Simulation summary

crystal & symmetry & theory & result \\
\hline
tetragonal Sn2Mg4BaSi & P4/mmm & HSE12 & cell volume 209.3 Å³; number of atoms in the cell 8; volume per atom 26.17 Å³ \\
hexagonal Ta2Ti3Ge3 & P63/mcm & DFT-r2SCAN & unit cell volume (16 atoms) 266.7 Å³ \\
orthorhombic TiCdO3 & Cmc21 & DFT-r2SCAN & unit cell volume 230.5 Å³; number of atoms in the cell 20; volume per atom 11.52 Å³ \\
orthorhombic Sr3B14F6 & Cmcm & r2SCAN+rVV10 & volume of the unit cell 1001 Å³; number of formula units Z 4 \\